## ordered SrZr₀.₅Ti₀.₅O₃ [#38]
DFT-PBEsol results
unit-cell volume: 263.5 Å³
number of atoms in the cell: 20
volume per atom: 13.18 Å³

## strontium peroxide [#139]
hybrid DFT (HSE06) results
unit cell volume: 83.88 Å³
number of atoms in the cell: 6